DFT results

TaNbO2N2 (C2/m) | evGW0 from r²SCAN | E_g^dir (evGW₀): 3.27 eV